Computed values

Sc4Ba3O9 (R-3, #148), under biaxial strain of +1.5% in the (11-20) plane by rigid-ion Morse (force field) => cell volume per atom 14.9 Å3/atom